Calculated properties

AlLa2LuO6 (No. 148) by SevenNet-l3i5 (machine-learned potential) → unit cell volume (hexagonal axes, 30 atoms) 387.5 Å³